| compound | symmetry | method | density of electronic states at εF [per eV per atom] |
|---|---|---|---|
| NiRhIr | I4mm | r2SCAN meta-GGA | 1.21 |
| LaPt2Ge | #62 | r2SCAN meta-GGA | 0.26 |
| PdPtAl3 | #156 | r2SCAN meta-GGA | 0.17 |
| TiIrSi | #62 | r2SCAN meta-GGA | 0.75 |
| Cs4KMg3F12 | #229 | r2SCAN meta-GGA | 0.89 |
| MnTi2Te4 | #12 | r2SCAN meta-GGA | 0.24 |
| Ca3In2Ge4 | #12 | r2SCAN meta-GGA | 0.12 |
| LaAu5Ga2 | #71 | r2SCAN meta-GGA | 0.35 |
| BaPt2Al | R-3m | r2SCAN meta-GGA | 0.37 |
| SrRh6Si3As | #187 | r2SCAN meta-GGA | 0.32 |
| Pd5AlSb | P4/mmm | r2SCAN meta-GGA | 0.15 |
| SrCu2Ga3 | Cmcm | r2SCAN meta-GGA | 0.18 |